First-principles data

crystal  symmetry  functional  powder d [pm/V]  largest d with pump and harmonic polarised alike [pm/V]  Miller ratio [pm/V]
YBO2Te  Cmc21  DFT (r2SCAN)  1.29  1.83  0.027